First-principles data

At the GLLB-SC level, SnO (Cmce) (at 4 GPa) shows a mean electron effective mass of 0.28 electron masses. At the r²SCAN+rVV10 level, a film of cubic ZnSe(110) on tetragonal BaTiO<sub>3</sub>(110) shows a work of separation of 1.06 J/m², a shortest distance across of 2.00 Å and an interface dipole of 1.89 eV.